{"compound": "HfP2 (hafnium diphosphide)", "space_group": "Pnma, orthorhombic", "method": "HSE06 + spin-orbit coupling", "undoped electrical conductivity over relaxation time along the c axis at room temperature [×10¹⁸ per Ω m s]": 39, "undoped electrical conductivity over relaxation time along the c axis at 600 K [×10¹⁸ per Ω m s]": 41, "undoped electrical conductivity over relaxation time along the c axis at 900 K [×10¹⁸ per Ω m s]": 45}
{"compound": "MgIn2Sn5", "space_group": "Imm2", "method": "DFT-r2SCAN", "5p-projected electron count per Sn site in the occupied bands": 2.5, "occupied Sn 5p band center relative to the Fermi level [eV]": -3.23}
{"compound": "AsRuTa", "space_group": "F-43m, cubic", "system": "Te-for-As substitution, in the growth that favours it most", "method": "r2SCAN with HSE06 band edges", "ΔE_f(q = +1) with the Fermi energy at the VBM [eV]": -0.04, "ΔE_f(q = 0) with the Fermi energy at the VBM [eV]": 1.28}
{"compound": "CrP2 (chromium diphosphide)", "space_group": "C2/m, monoclinic", "system": "(100) surface, terminated by P over P and Cr", "method": "DFT-r2SCAN", "isotropic surface stress f (tensile positive) [N/m]": 1.2}
{"compound": "O3PdSr2", "space_group": "Immm, orthorhombic", "system": "electron transport", "method": "r2SCAN + spin-orbit coupling", "remark": "The undoped crystal's own electrons and holes change the coefficient by 10 μV/K or more up to 10¹⁹ per cm³ at 600 K and up to 10²⁰ at 900 K, and the second set's often at heavier doping and lower temperature too. Those values hang on the gap, and on giving electrons and holes the same relaxation time. r2SCAN usually makes a gap too narrow. HSE06 gives these bands a gap of 2.03 eV", "thermoelectric power at 600 K and a carrier density of 1e+18 cm⁻³ [uV/K]": -394, "thermoelectric power at 600 K and a carrier density of 1e+19 cm⁻³ [uV/K]": -455, "thermoelectric power at 600 K and a carrier density of 1e+20 cm⁻³ [uV/K]": -275, "thermoelectric power at 600 K and a carrier density of 1e+21 cm⁻³ [uV/K]": -88}
{"compound": "LaMnIn4", "space_group": "Pmma", "method": "DFT-r2SCAN", "average Bader charge of La [e]": 1.35, "average Bader charge of Mn [e]": 0.07, "average Bader charge of In [e]": -0.35}
{"compound": "In0.75Ga0.25P/InP on InP(110)", "method": "HSE06 + spin-orbit coupling", "conduction-band offset (InP minus In0.75Ga0.25P) [eV]": 0.046, "valence-band offset (In0.75Ga0.25P minus InP) [eV]": 0.076, "calculated band gap E_g of In0.75Ga0.25P [eV]": 1.262, "calculated band gap E_g of InP [eV]": 1.384}
{"compound": "CuF12K4Ni3", "space_group": "Im-3m, cubic", "method": "r2SCAN+U", "m*_DOS (electrons) [m₀]": 8.8, "effective density of states for electrons at room temperature [cm^-3]": 6.6e+20, "spacing of the two lowest conduction bands in the spin channel of the CBM [eV]": 3.03, "spin splitting between the conduction band edges [eV]": 2.09, "hole effective mass m_h* [m₀]": 5.2, "effective hole mass for density of states calculations [m₀]": 7.3}
{"compound": "Br3InLi2", "space_group": "P-4m2, tetragonal", "method": "r2SCAN+rVV10 shifted to the HSE06 gap", "refractive index extrapolated to infinite wavelength": 2.00, "ε_∞": 3.98, "RI at 589 nm": 2.08, "birefringence in the long-wavelength limit": 0.026, "birefringence at a wavelength of 589 nm": 0.036, "Abbe number": 16}
{"compound": "Pt3Au5", "space_group": "P2/m", "method": "DFT-r2SCAN", "plasma frequency [eV]": 6.72, "Fermi velocity v_F (rms) [×10⁵ m/s]": 8.60, "interconnect figure of merit ρλ [×10⁻¹⁶ Ω m²]": 9.70, "minimum plasma energy ħω_p [eV]": 6.36, "maximum Drude plasma frequency [eV]": 7.11, "product of resistivity and electron mean free path along the most favourable axis [×10⁻¹⁶ Ω m²]": 8.09}
{"compound": "MgPtZn2", "space_group": "I4/mmm, tetragonal", "method": "DFT-r2SCAN", "plasma frequency [eV]": 6.79, "Fermi velocity v_F (rms) [×10⁵ m/s]": 11.0, "interconnect figure of merit ρλ [×10⁻¹⁶ Ω m²]": 12.1, "minimum plasma energy ħω_p [eV]": 5.39, "maximum Drude plasma frequency [eV]": 7.39, "product of resistivity and electron mean free path along the most favourable axis [×10⁻¹⁶ Ω m²]": 10.8}
{"compound": "C9H4I2OS2", "space_group": "P2_1/c, monoclinic", "method": "r2SCAN+rVV10", "distance to the convex hull [meV per atom]": 320, "E_coh [eV/atom]": 4.93, "volumetric mass density [g/cm^3]": 2.56, "ΔH_f (incl. SOC) [eV/atom]": 0.104}
{"compound": "Pd21Ge8", "space_group": "I41/a", "system": "(101) surface", "method": "DFT-r2SCAN", "work function Φ [eV]": 4.7}
{"compound": "Pd16S7", "space_group": "I-43m, cubic", "method": "DFT-r2SCAN", "Pd 4d PDOS at E_F (states/eV/Pd atom)": 0.60, "S 3p PDOS at E_F (states/eV/S atom)": 0.62}
{"compound": "W6Fe7", "space_group": "R-3m", "system": "(01-12) surface, ending in half a plane of Fe over W, Fe and W2Fe2", "method": "DFT-r2SCAN", "isotropic surface stress f (tensile positive) [N/m]": 2.8}
{"compound": "C2H6K3O8P", "space_group": "P-1, triclinic", "method": "r2SCAN+rVV10 and r2SCAN", "electron Fröhlich coupling constant": 4.04, "electron polaron binding energy E_p [meV]": 194, "e⁻ polaron eff. mass [m₀]": 2.2, "dimensionless Fröhlich hole–phonon coupling constant": 26.9, "average LO phonon energy [meV]": 45}
{"compound": "AgSnGaF6", "space_group": "P3", "method": "WC", "calculated minimum direct band gap [eV]": 3.720}
{"compound": "SrPt2Bi2", "space_group": "P21/m", "method": "r2SCAN+rVV10", "ε″ (interband, 0.5 eV)": 75, "ε″ (interband, 0.75 eV)": 47, "ε″ (interband, 1 eV)": 32, "ε″ (interband, 1.25 eV)": 22, "ε″ (interband, 1.5 eV)": 16, "ε″ (interband, 2 eV)": 12}
{"compound": "O6Y3Zr", "space_group": "R-3, rhombohedral", "method": "DFT-r2SCAN", "magnetization M [μB/atom]": 0.0}
{"compound": "WO(P2O7)", "space_group": "C2/m", "system": "Cl on O's site, site 4i at 0.01 0 0.76", "method": "r2SCAN+rVV10 with HSE06 band edges", "remark": "further charges may be stable", "E_ZPL (hole capture, initial charge 0) [eV]": 2.52, "Franck–Condon shift for hole capture at charge 0 [eV]": 0.72, "mean phonon energy of the q → q + 1 hole-capture transition with q = 0 [meV]": 110, "lower bound on the Huang–Rhys factor S for hole capture in charge state 0": 6.6, "ΔE_b (classical, nonradiative hole capture, q = 0) [eV]": 1.13, "photoluminescence peak energy for radiative recombination of a valence-band hole with the defect in charge state 0 [eV]": 1.80}
{"compound": "AuGaLa4O", "space_group": "Cmcm, orthorhombic", "method": "DFT-r2SCAN", "magnitude of C_Q(O) [MHz]": 2.21, "highest nuclear quadrupole resonance frequency of oxygen [MHz]": 0.662}
{"compound": "LaZrCo10", "space_group": "Pmmm", "method": "DFT-r2SCAN", "net magnetization [T]": 1.05, "DOS spin polarization at E_F [%]": -56}
{"compound": "Ba3V2O7", "space_group": "I4/mmm", "system": "spins alternating (110) planes", "method": "DFT-PBEsol", "remark": "doubtful: a label or description may not fit the structure that was computed", "average volume per atom [Å3/atom]": 13}
{"compound": "perovskite BiO3Sr", "method": "G₀W₀@r2SCAN (with r2SCAN's spin-orbit coupling added)", "calculated G0W0+SOC direct band gap [eV]": 2.04, "calculated offset of the smallest direct gap above the band gap in G0W0 with SOC [eV]": 0.83}
{"compound": "CMg2NSc6", "space_group": "Fm-3m, cubic", "method": "DFT-r2SCAN", "first-neighbor distance r(Sc–N) [angstrom]": 2.27, "first-neighbor distance r(Sc–C) [angstrom]": 2.29, "first-neighbor distance r(Sc–Mg) [angstrom]": 3.23}
{"compound": "silicon yttrium oxynitride glass (Si0.61Y0.39O1.119N0.457)", "method": "r2SCAN+rVV10", "remark": "a learned potential made the glass", "constant-volume specific heat (harmonic approximation, 100 K) [kJ/(kg K)]": 0.204, "constant-volume specific heat (harmonic approximation, 150 K) [kJ/(kg K)]": 0.319, "constant-volume specific heat (harmonic approximation, 200 K) [kJ/(kg K)]": 0.414, "constant-volume specific heat (harmonic approximation, 250 K) [kJ/(kg K)]": 0.490, "constant-volume specific heat (harmonic approximation, 300 K) [kJ/(kg K)]": 0.552, "constant-volume specific heat (harmonic approximation, 400 K) [kJ/(kg K)]": 0.641}
{"compound": "MgSe2Zn", "space_group": "R3m, rhombohedral", "method": "PBEsol+U", "electron band mass [m₀]": 0.14}
{"compound": "TaNb7AlGaGe2", "space_group": "P1", "method": "DFT-PBEsol", "longitudinal acoustic velocity (polycrystalline average) [km s⁻¹]": 6.035, "v_t (polycrystal) [km s⁻¹]": 3.390, "Debye temperature (elastic) [K]": 439.3}
{"compound": "Ga3Ge2IrSc3", "space_group": "P-62m, hexagonal", "method": "DFT-r2SCAN", "average QTAIM atomic volume of Sc [Å3]": 11.5, "average QTAIM atomic volume of Ir [Å3]": 24.3, "average QTAIM atomic volume of Ga [Å3]": 15.7, "average QTAIM atomic volume of Ge [Å3]": 25.0}
{"compound": "Al2AuBa", "space_group": "R-3m, rhombohedral", "method": "DFT-r2SCAN", "reflectance at 450 nm [%]": 39, "reflectance at 550 nm [%]": 35, "reflectance at 633 nm [%]": 41, "reflectance at 650 nm [%]": 41}
{"compound": "Br8OPu2", "space_group": "Immm, orthorhombic", "method": "r2SCAN+rVV10", "electric field gradient V_zz at O [×10²¹ V/m²]": 3.58, "O-site field-gradient asymmetry parameter": 0.54, "magnitude of C_Q(O) [MHz]": 2.21, "highest nuclear quadrupole resonance frequency of oxygen [MHz]": 0.632}
{"compound": "β-silicon nitride", "system": "defect pair of the Si vacancy and a Hf-for-Si substitution", "method": "DFT-HSE06", "remark": "the host may rearrange around Hf_Si–v_Si(-2); Hf_Si–v_Si(-4) may not be converged; Hf_Si–v_Si can rearrange into a lower defect", "transition level ε(−2/−4) measured from the VBM [eV]": 2.82, "transition level ε(−2/−4) measured down from the CBM [eV]": 2.96}